Formula; Space group; Functional; Density of states at the Fermi energy [per eV per atom]
Au3 Ga1 La2; Pmm2, orthorhombic; r²SCAN; 0.58
Ga12 Ni1 Pr2; P4/nbm, tetragonal; r²SCAN; 0.23
Ca3 P4 Pt2; C2/m, monoclinic; r²SCAN; 0.34
As3 Ca2 Ni1 Pd4; P-4m2, tetragonal; r²SCAN; 0.58